With PET-OMat-S (machine-learned potential), we obtain for Y5CoAu4 (P4/mmm) a cell volume of 224.8 Å³ and a number of formula units Z of 1.

Calculations on CdIn2PbAs4 (I-42m) with HISS+SOC yield a cell volume (Z = 2) of 454.1 Å³.

Calculations on SnGe2ZnO4 (Pm) with rVV10 yield a cell volume (8 atoms) of 136.7 Å³.

Calculations on TiVSnS6 (R3) with r²SCAN+D3(BJ) yield a cell volume (hexagonal axes, 27 atoms) of 542.6 Å³.

With LDA, we obtain for RbScGeBr3Cl3 (P1) (remark: doubtful: it relaxed to a cell whose proportions differ from the given one's by over 8%) a cell volume of 262.9 Å³, a number of formula units Z of 1 and a volume per atom of 29.21 Å³.

Calculations on SrCd2As2 (P-3m1) with r2SCAN yield a cell volume (5 atoms) of 129.3 Å³.

Calculations on CrVBr4 (C2/c) with r²SCAN+U yield a cell volume (Z = 4) of 652.1 Å³ and a volume per atom of 27.17 Å³.

With MACE-MPA-0 (machine-learned potential), we obtain for tetragonal BaTiO3 (P4mm) a cell volume (Z = 1) of 67.18 Å³.

With r2SCAN, we obtain for YSc5N4 (C2/m) a cell volume (20 atoms) of 298.0 Å³.

With rev-vdW-DF2, we obtain for TaSeBr2 (Cmcm) a cell volume (16 atoms) of 443.5 Å³ and a volume per atom of 27.72 Å³.

With MACE-MPA-0 (machine-learned potential), we obtain for Mg2Zn3O5 (R3m) a cell volume (hexagonal axes) of 370.0 Å³, a number of formula units Z of 3 and a volume per atom of 12.33 Å³.

With optB86b-vdW, we obtain for Ta5Se2 (I4/mmm) a cell volume of 262.8 Å³ and a number of atoms in the cell of 14.